DFT results

| Formula | Symmetry | Method | Unit-cell volume [Å³] | Number of atoms in the cell | Volume per atom [Å³] |
|---|---|---|---|---|---|
| cubic ordered Si₀.₂₅Ge₀.₇₅C | P-43m | r2SCAN+D3(BJ) | 91.22 | 8 | 11.40 |